Simulation summary

1. ZnHPO₄·H₂O (P1̄, No. 2): r2SCAN+rVV10 volume per atom 9.3 Å³ per atom
2. ZnP₄O₁₁ (P1̄, No. 2), (010) surface, terminated by a half-occupied layer of O, with O, a half-occupied layer of O and P₂O₂ beneath, from the bulk band edges: DFT-r2SCAN surface IP 9.84 eV